Computed values

Crystal	Space group	Theory	Result
ordered Ta₀.₂₅Nb₀.₇₅As₀.₂₅Sb₀.₇₅	Pmm2, #25	HISS+SOC	cell volume 158.3 Å³; number of atoms in the cell 8
TaMo	Cmmm	PBEsol	cell volume (4 atoms) 65.74 Å³; volume per atom 16.44 Å³
Co3InN	Pm-3m	AM05+U	cell volume (5 atoms) 54.12 Å³
Ca₄IrO₆	R3̄c, #167	HSE06	cell volume (hexagonal axes) 842.2 Å³; number of atoms in the cell 66; volume per atom 12.76 Å³